Computed values

With r2SCAN+U+rVV10, we obtain for AgFe₂I₆Cl₂ [P3̄, trigonal] a unit cell volume (Z = 1) of 413.9 Å³.

With AM05, we obtain for klockmannite CuSe [P63/mmc] a unit cell volume of 234.2 Å³ and a number of atoms in the cell of 12.

Calculations on Hg3SeTe2 [I-4m2] with Stillinger-Weber (force field) yield a conventional cell volume (Z = 2) of 381.3 Å³.

Calculations on LaAlO₃ [P6₃/mmc, hexagonal] with PET-OMat-S (machine-learned potential) yield a volume of the conventional unit cell of 137.5 Å³, a number of formula units Z of 2 and a volume per atom of 13.75 Å³.

With r2SCAN+U, we obtain for Fr2NaMnO4 [P21/m] a volume of the conventional unit cell (Z = 2) of 320.2 Å³.

With r2SCAN+rVV10, we obtain for hcp Ni [P63/mmc] a unit cell volume of 20.91 Å³ and a number of atoms in the cell of 2.

Calculations on LaFBrI [R3m] with HSE06+D3 yield a unit-cell volume (hexagonal axes) of 357.6 Å³ and a number of atoms in the cell of 12.

With SevenNet-0+D3(BJ) (machine-learned potential), we obtain for NaLiO2 [Cm] a volume of the unit cell of 83.30 Å³ and a number of formula units Z of 2.